DFT results

Calculations on the Pmc21 ScAlN2(110)/P63/mmc Ru(10-11) interface with r2SCAN+rVV10 (remark: this method missed its lab check) yield a static permittivity of the film along the normal of 10.3.